Simulation summary

## orthorhombic LiCa2NiN2 (space group Pmmm, No. 47)
DFT-r2SCAN results
ρ_calc: 3.18 g cm⁻³
E_hull (compound itself excluded from the hull): -6 meV/atom
cohesive energy (E_coh): 4.10 eV atom⁻¹

## YRu2O5 (space group Pnma), no spin
r2SCAN+rVV10 results
ρ_calc: 7.11 g cm⁻³
cohesive energy (E_coh): 5.99 eV atom⁻¹
DOS at E_F: 0.868 per eV per atom

## tetragonal Pt2B (space group P4_2/mnm, No. 136)
DFT-HSE06 results
ρ_calc: 16.80 g cm⁻³
E_hull (compound itself excluded from the hull): 58 meV/atom

## monoclinic Ta4C3 (space group C2/m, No. 12)
DFT-r2SCAN results
ρ_calc: 14.61 g cm⁻³
E_hull (compound itself excluded from the hull): 22 meV/atom
cohesive energy (E_coh): 8.46 eV atom⁻¹
DOS at E_F: 0.35 per eV per atom

## tetragonal Mn3PtPd2 (space group P4/mmm, No. 123)
DFT-PBEsol results
remark: not the ground state
ρ_calc: 10.98 g cm⁻³
mean NN distance: 2.669 Å
a-axis length: 2.922 Å
unit-cell parameter c: 10.14 Å
mean distance d_avg of the 8 nearest atoms from the Pt site: 2.672 Å

## amorphous Ge11Sb15Te74 (at.%)
r2SCAN+rVV10 results
remark: a learned potential made the glass
volumetric mass density: 5.670 g cm⁻³
Young modulus: 20.775 GPa
mean coordination: 2.577
avg. bond length: 2.807 Å
formation energy per atom: 0.050 eV atom⁻¹

## tetragonal MgAuInS2 (space group P4/nmm, No. 129)
r2SCAN+rVV10 results
ρ_calc: 6.93 g cm⁻³
E_hull (compound itself excluded from the hull): 147 meV/atom
cohesive energy (E_coh): 3.72 eV atom⁻¹
DOS at E_F: 0.26 per eV per atom

## CuAl2-type Zr2Ni
DFT-r2SCAN results
ρ_calc: 7.29 g cm⁻³
E_hull (compound itself excluded from the hull): -1 meV/atom
cohesive energy (E_coh): 5.65 eV atom⁻¹
DOS at E_F: 0.95 per eV per atom
expt.: density 7.234 g/cm³ (single crystal, 293 K)

## NiCu2Pt (space group P4/mmm)
DFT-r2SCAN results
ρ_calc: 12.88 g cm⁻³
mean NN distance: 2.576 Å
a-axis length: 3.643 Å
unit-cell parameter c: 3.699 Å
mean distance d_avg of the 12 nearest atoms from the Pt site: 2.589 Å

## tetragonal ordered Sn0.5Ge0.5O2 (space group I4_1md, No. 109)
DFT-r2SCAN results
ρ_calc: 6.596 g cm⁻³
mean NN distance: 1.906 Å
a-axis length: 6.506 Å
unit-cell parameter c: 6.074 Å
mean bond length at the Ge site for 6-fold coordination: 1.922 Å
mean bond length at the Sn site for 6-fold coordination: 2.039 Å

## hexagonal CuIn (space group P6_3/mmc, No. 194)
DFT-r2SCAN results
ρ_calc: 7.964 g cm⁻³
mean NN distance: 2.585 Å
a-axis length: 4.176 Å
unit-cell parameter c: 4.925 Å
mean distance d_avg of the 8 nearest atoms from the Cu site: 2.646 Å

## rhombohedral MgPd3Sb8 (space group R-3, No. 148)
DFT-r2SCAN results
ρ_calc: 7.46 g cm⁻³
cohesive energy (E_coh): 3.08 eV atom⁻¹
DOS at E_F: 0.623 per eV per atom

## orthorhombic Ag3SbSe4 (space group Pmn2_1, No. 31)
r2SCAN+rVV10 results
ρ_calc: 6.06 g cm⁻³

## beta-BaZn2As2
r2SCAN+rVV10 results
ρ_calc: 6.13 g cm⁻³
E_hull (compound itself excluded from the hull): 27 meV/atom
cohesive energy (E_coh): 3.16 eV atom⁻¹

## tetragonal ZrCu5Sb (space group P4/mmm, No. 123)
DFT-r2SCAN results
ρ_calc: 7.812 g cm⁻³
mean NN distance: 2.695 Å
a-axis length: 3.862 Å
unit-cell parameter c: 7.564 Å
average Cu-site bond length (first coordination sphere): 2.719 Å

## monoclinic Cu3Zn2O5 (space group C2, No. 5)
DFT-r2SCAN results
ρ_calc: 5.95 g cm⁻³
E_hull (compound itself excluded from the hull): 34 meV/atom